Simulation summary

crystal & space group & theory & volume-normalized absorption cross section of a small nanosphere in water (400–700 nm) [μm²/μm³] & volume-normalized absorption cross section of a small nanosphere in water (700–1350 nm) [μm²/μm³] \\
\hline
TiZr$_{3}$Sc$_{3}$N$_{8}$ & R$\bar{3}$m & DFT-r2SCAN & 6.2 & 16 \\
Ni$_{6}$MnGe & P4/mmm & DFT-r2SCAN & 14 & 4.0 \\